First-principles data

Pd₃TeSSe₄ (space group P3m1), +1.5% (0001) biaxial strain, out-of-plane dimension fixed / HSE06+D3(BJ) / density of states within about 0.2 eV of the Fermi energy 0.319 states/eV per atom
Hf3Ir2Cu (space group P4/mmm) / HSE06 / density of states within about 0.2 eV of the Fermi energy 0.522 states/eV per atom
Au₂Cu₂InSn (space group I4mm) / r²SCAN / density of states within about 0.2 eV of the Fermi energy 0.278 states/eV per atom
AuSn₄InSb₄ (space group P2), at p = 6 GPa / WC / density of states within about 0.2 eV of the Fermi energy 0.475 states/eV per atom
TiNi₅ (space group Cmmm), -1.5% isotropic strain within the (001) plane / LDA / density of states within about 0.2 eV of the Fermi energy 0.969 states/eV per atom
CoPd3 (space group R-3m) / GAM / density of states within about 0.2 eV of the Fermi energy 1.151 states/eV per atom / mean carrier speed at the Fermi energy 3.080 10⁵ m/s / spin polarization around the Fermi energy -72.32 % / maximum site-projected spin moment 2.192 μ_B [observed: CoPd3 (phase not stated): ordered moment = 2 μB (for Co, neutron diffraction)]
ErPt₅ (space group P6/mmm) / r²SCAN (remark: doubtful) / density of states within about 0.2 eV of the Fermi energy 1.180 states/eV per atom
CaNbP (space group P4/nmm), same cell size and shape as CaZrP / OFR2 / density of states within about 0.2 eV of the Fermi energy 0.901 states/eV per atom
AuAg₂Sn₂Sb (space group R3̄m) / rMS-RPBEl / density of states within about 0.2 eV of the Fermi energy 0.487 states/eV per atom
Co5Ga4Al (space group P4/mmm), +1.5% uniaxial strain along [110] / r²SCAN (remark: doubtful: the average over energy may be far from the value at the Fermi level itself, and can even change the other way) / density of states within about 0.2 eV of the Fermi energy 0.565 states/eV per atom
Ga2AlAsSb2 (space group I-4m2), -3% uniaxial strain along [110] / r²SCAN / density of states within about 0.2 eV of the Fermi energy 0.347 states/eV per atom
PtAg (space group R3̄m), at p = 2.5 GPa / OFR2 / density of states within about 0.2 eV of the Fermi energy 0.677 states/eV per atom / mean carrier speed at the Fermi energy 5.351 10⁵ m/s
Gd₂AgZn (space group P4/mmm) / r²SCAN+SOC / density of states within about 0.2 eV of the Fermi energy 0.704 states/eV per atom / maximum site-projected spin moment 6.933 μ_B / maximum magnitude of the site-projected orbital moment 0.014 μ_B
V₂MoFe (space group Fm3̄m) / r²SCAN-L / density of states within about 0.2 eV of the Fermi energy 0.480 states/eV per atom
Co₃Ni₄ (space group I4/mmm), uniaxial [001] strain of +2.4%, laterally clamped / r²SCAN / density of states within about 0.2 eV of the Fermi energy 0.923 states/eV per atom / spin polarization around the Fermi energy -72.21 % / maximum site-projected spin moment 1.940 μ_B
LaNiAl₃ (space group I4̄m2), same cell size and shape as LaNiGa₃ / GGA-PBEsol / density of states within about 0.2 eV of the Fermi energy 0.561 states/eV per atom